Calculated properties

DFT-HSE06 gives Ca3TaAs3O (#62) a calculated Eg of 1.92 eV.

DFT-HSE06 predicts that NaScO2 (#194) has a calculated Eg of 5.77 eV.

r2SCAN+rVV10 gives Mg3Si2O5(OH)4 (P31m) a calculated Eg of 4.98 eV.

HSE03 gives BaCuZnAl (#160) a calculated Eg of 0.00 eV.